monoclinic HgSnSrO2I2 (Cm) was studied in DFT-PBEsol, where its unit-cell volume (Z = 2) equals 345.2 Å³ and its volume per atom equals 24.66 Å³.
Within DFT-PBEsol, HfZrPdS6 (P1) is found to have a unit cell volume (9 atoms) of 181.2 Å³.
tetragonal PdRhTi4 (P4/mmm) was studied in AM05, where its unit-cell volume equals 91.02 Å³ and its number of atoms in the cell equals 6.
Within PET-OMAD-S (machine-learned potential), orthorhombic GaAlPBi (Pmm2) is found to have a volume of the conventional unit cell (4 atoms) of 101.7 Å³.